{"formula": "thortveitite-type magnesium pyrophosphate", "xc": "HSE06", "mean distance from the Mg site to its 6 nearest neighbours [Å]": 2.120}
{"formula": "amorphous Zn0.75W0.14Sn0.11O1.39", "xc": "r2SCAN+rVV10", "remark": "a learned potential made the glass", "density [g/cm³]": 6.315, "Young's modulus [GPa]": 95.5, "mean coordination of the cations": 4.73, "mean bond length [Å]": 1.985, "formation energy [eV/atom]": -1.77}
{"formula": "Au2Bi", "sg": "Fd-3m, #227", "xc": "PBEsol+SOC", "resistivity rise at 300 K [% per K]": 0.34, "resistivity at 77 K [μΩ cm]": 11, "resistivity of 8nm wire along best of three axes at 300 K [μΩ cm]": 69, "current weighted mean free path at 300 K [nm]": 5.7, "Drude lifetime at 300 K [fs]": 7.3, "electronic thermal conductivity by Wiedemann Franz at 300 K [W/(m K)]": 16}
{"formula": "Sc2SnS4", "sg": "Cmcm", "xc": "HSE06", "computed least direct gap [eV]": 1.82, "computed band gap with spin-orbit coupling [eV]": 1.21, "computed least direct gap with spin-orbit coupling [eV]": 1.81}
{"formula": "Pb2CdSTe2", "sg": "P-3m1, #164", "xc": "PBEsol", "elastic constant C33 [GPa]": 71.04, "elastic constant C44 [GPa]": 25.30, "Poisson's ratio (Hill average)": 0.324, "longitudinal speed of sound in a polycrystal [km/s]": 3.220, "transverse speed of sound in a polycrystal [km/s]": 1.641, "elastic Debye temperature [K]": 179.2}
{"formula": "InGa3NAs3", "sg": "Pm, #6", "xc": "r2SCAN", "volume [Å³/atom]": 20.6}
{"formula": "BaPdIn2Sn(1 1 2) surface", "sg": "I4mm, #107", "case": "Pd-terminated, with BaIn2 beneath and, on the other side, Sn-terminated, with BaIn2 beneath", "xc": "r2SCAN", "mean surface energy [J/m²]": 0.67, "mean tensile surface stress averaged over directions [N/m]": 0.5}
{"formula": "Cr2Fe3Rh4", "sg": "C2/m", "xc": "r2SCAN", "magnetic moment [μB/atom]": 0.48}
{"formula": "In4Bi", "sg": "P-3m1, #164", "case": "under uniaxial strain of -1.6% in the [1-100] direction", "xc": "PBEsol", "computed band gap [eV]": 0.00}
{"formula": "Mg14ZnCrO16", "sg": "Pmmm, #47", "xc": "r2SCAN+SOC", "orbital moments (spins along c, Cr) [μB]": -0.029}
{"formula": "Ruddlesden–Popper Sr3V2O7", "sg": "I4/mmm", "case": "no spin", "xc": "r2SCAN+U", "density [g/cm³]": 5.37, "states at Fermi level [per eV per atom]": 0.285}
{"formula": "OsOF4", "sg": "P21/c", "xc": "r2SCAN+rVV10 shifted to the HSE06 gap", "computed onset above band gap [eV]": 0.02, "direct absorption at 589 nm [per μm]": 0.00, "efficiency of an ideal solar cell 0.5 μm thick by direct absorption [%]": 9.9}